Computed values

tantalum(IV) sulfide in Cm; rVV10; unit cell volume: 120.1 Å³; number of atoms in the cell: 6